First-principles data

PET-OMAD-S (machine-learned potential) gives MgS (P63mc) a volume of the unit cell of 360.6 Å³ and a number of atoms in the cell of 16.